Q: What does PBEsol give for wurtzite BeS in P63mc, No. 186?
A: The volume of the unit cell is 56.69 Å³, the number of atoms in the cell is 4 and the volume per atom is 14.17 Å³.

Q: What does LDA give for rock salt ZrS in Fm-3m, No. 225?
A: The volume of the unit cell is 136.0 Å³ and the number of atoms in the cell is 8.

Task: estimate the MACE-MPA-0+D3(BJ) (machine-learned potential) result for RbKTlFeO4 in I-4 (remark: not the ground state).
Answer: volume of the unit cell (16 atoms) 294.3 Å³

Task: estimate the LDA result for cubic Au-Ag-Cd compound AuAgCd2 in Fm-3m, No. 225.
Answer: volume of the unit cell (16 atoms) 279.7 Å³ and volume per atom 17.48 Å³

Q: What does PBE give for rhombohedral Ag-Cu-Sn compound AgCuSn in R3m, No. 160?
A: The volume of the unit cell (hexagonal axes) is 170.6 Å³, the number of formula units Z is 3 and the volume per atom is 18.96 Å³.

Q: What does r2SCAN+SOC give for orthorhombic magnesium cadmium zinc telluride (MgCdZnTe3) in Imm2, No. 44?
A: The volume of the unit cell is 389.6 Å³ and the number of atoms in the cell is 12.

Q: What does PBEsol give for tetragonal hafnium tungsten oxide (HfWO5) in I4mm, No. 107?
A: The volume of the unit cell is 268.5 Å³ and the number of formula units Z is 2.

Q: What does SevenNet-l3i5 (machine-learned potential) give for tetragonal V-Cr-Mo-Mn compound V2Cr3MoMn6 in I4mm, No. 107?
A: The volume of the unit cell (Z = 2) is 285.8 Å³.